SrLa2Ta2O3N4 (Cmc21) / HSE06 with spin-orbit coupling / band gap with spin-orbit coupling in HSE06: 1.77 eV / spin splitting at the valence edge in HSE06: 98 meV / spin splitting at the conduction edge in HSE06: 2 meV / linear coefficient of the conduction edge's spin splitting in HSE06: 0.16 eV Å / share of Rashba's pattern in the conduction edge's spins in HSE06: 45 % / share of the conduction edge's spins on one axis in HSE06: 100 %